Calculated properties

AgWSbO$_6$ (space group #163), at 300 K
functional: DFT-r2SCAN
frequency below which heat is carried (50%): 56 cm-1
frequency below which heat is carried (90%): 245 cm-1

Mg$_2$Mn(PO$_4$)$_2$ (space group #14), at 600 K
functional: r2SCAN+U
frequency below which heat is carried (50%): 70 cm-1
frequency below which heat is carried (90%): 206 cm-1

ZnNi$_2$IrO$_6$ (zinc nickel iridium oxide) (space group #146), at 300 K
functional: r2SCAN+U
frequency below which heat is carried (50%): 60 cm-1
frequency below which heat is carried (90%): 118 cm-1

Ca$_3$MgFe$_2$(CO$_3$)$_6$ (space group #2), at 300 K
functional: r2SCAN+U
frequency below which heat is carried (50%): 82 cm-1
frequency below which heat is carried (90%): 184 cm-1

AcTiAsO2 (space group Cmcm), at 600 K
functional: DFT-r2SCAN
frequency below which heat is carried (50%): 62 cm-1
frequency below which heat is carried (90%): 330 cm-1

Cs$_2$Nb$_3$O$_5$Cl$_7$ (space group #15), at 300 K
functional: r2SCAN+rVV10
frequency below which heat is carried (50%): 199 cm-1
frequency below which heat is carried (90%): 727 cm-1

Ca$_3$In$_2$P$_4$ (calcium indium phosphide) (space group #58), at 300 K
functional: DFT-r2SCAN
frequency below which heat is carried (50%): 44 cm-1
frequency below which heat is carried (90%): 178 cm-1

Ni$_3$PtSi$_4$ (nickel platinum silicide) (space group #11), at 300 K
functional: DFT-r2SCAN
frequency below which heat is carried (50%): 56 cm-1
frequency below which heat is carried (90%): 130 cm-1

Sn2TeAt2 (space group R-3m), at 300 K
functional: r2SCAN+rVV10
frequency below which heat is carried (50%): 25 cm-1
frequency below which heat is carried (90%): 74 cm-1

nickelphosphide (trinickel phosphide), at 300 K
functional: DFT-r2SCAN
frequency below which heat is carried (50%): 64 cm-1
frequency below which heat is carried (90%): 123 cm-1

SrVSeO6 (space group P-31c), at 600 K
functional: DFT-r2SCAN
frequency below which heat is carried (50%): 69 cm-1
frequency below which heat is carried (90%): 188 cm-1

AgSn4(PO4)6 (space group P-1), at 300 K
functional: DFT-r2SCAN
frequency below which heat is carried (50%): 51 cm-1

FeB-type hafnium monosilicide, at 600 K
functional: DFT-r2SCAN
frequency below which heat is carried (50%): 86 cm-1
frequency below which heat is carried (90%): 129 cm-1

PtSnS (platinum tin sulfide) (space group #29), at 300 K
functional: DFT-r2SCAN
frequency below which heat is carried (50%): 57 cm-1
frequency below which heat is carried (90%): 98 cm-1

monticellite (CaMgSiO4) (space group Pnma), at 300 K
functional: DFT-r2SCAN
frequency below which heat is carried (50%): 89 cm-1
frequency below which heat is carried (90%): 214 cm-1

rutile tin(IV) oxide (space group #136), at 600 K
functional: DFT-r2SCAN
frequency below which heat is carried (50%): 105 cm-1
frequency below which heat is carried (90%): 250 cm-1